| compound | symmetry | case | method | result |
|---|---|---|---|---|
| CaCoZnP | P4/nmm | - | r²SCAN+SOC | MAE per unit volume -0.20 MJ/m³; magnetic anisotropy energy (MAE) -0.091 meV per magnetic atom; spin-only magnetisation 0.07 T |
| fergusonite lanthanum niobate | C2/c, #15 | substitutional Cd on the Nb site (Cd_{Nb}), 1 in 4 | DFT (PBEsol) | energy of substitution 11.63 eV |
| CaBiCuS3 | P21/m | - | hybrid DFT (HSE06) | ε∞ 7.48; optical index n 2.73; birefringence 0.373; below-gap reflectance 0.216; electronic contribution to the polarizability 21.8 Å³ per formula unit |
| trigonal RuZr2 | P-3m1, #164 | on the lattice of Ta2Ru | DFT (PBEsol) | density of electronic states g(E) within roughly 0.2 eV on either side of the Fermi level 1.056 states/eV per atom |